Computed values

At the r²SCAN level, KBeB3O6 in C2221 shows a net magnetic moment of 0.00 μB per formula unit.